According to GGA-PBEsol, RuMoTi₂ in P4/mmm, no. 123 has a unit cell volume (Z = 1) of 58.69 Å³ and a volume per atom of 14.67 Å³.
At the GGA-PBEsol level, Heusler FeCo₂Si shows a unit cell volume of 171.0 Å³, a number of formula units Z of 4 and a volume per atom of 10.69 Å³.
According to GGA-PBEsol, Th₅Pb₂O₁₂ in C2/m, no. 12 has a unit cell volume of 1224 Å³ and a number of atoms in the cell of 76.
At the r²SCAN level, InCu₂Hf₂ in P4/mbm, no. 127 shows a unit cell volume of 174.6 Å³ and a number of formula units Z of 2.
According to r²SCAN, GaIn₅As₃Sb₃ in P3m1, no. 156 has a unit cell volume of 370.2 Å³ and a number of formula units Z of 1.
According to HSE, TaSi2C3 in P3m1 has a unit cell volume (Z = 1) of 69.48 Å³.
According to PET-OMat-S (machine-learned potential), ScKTeSe in P1, no. 1 has a unit cell volume (12 atoms) of 358.5 Å³.
At the r²SCAN level, LaNa₃As₂ in P3̄m1, no. 164 shows a unit cell volume (Z = 1) of 143.8 Å³ and a volume per atom of 23.97 Å³.
According to GGA-PBEsol, CoTiHfSi₂ in I4̄m2, no. 119 has a unit cell volume of 155.0 Å³ and a number of atoms in the cell of 10.
At the MACE-MPA-0 (machine-learned potential) level, IrO₃ in R3̄c, no. 167 shows a unit cell volume (hexagonal axes, 24 atoms) of 273.1 Å³.
At the MACE-MPA-0+D3(BJ) (machine-learned potential) level, TiZrBa₂O₆ in Fm3̄m, no. 225 shows a unit cell volume of 558.3 Å³ and a number of formula units Z of 4.
At the r2SCAN+rVV10 level, RhSi3As3 in Cm shows a unit cell volume of 257.3 Å³, a number of atoms in the cell of 14 and a volume per atom of 18.38 Å³.